With PET-MAD-S 1.6 (machine-learned potential), we obtain for trigonal In3As2Sb (space group No. 156) a unit cell volume (6 atoms) of 183.0 Å³.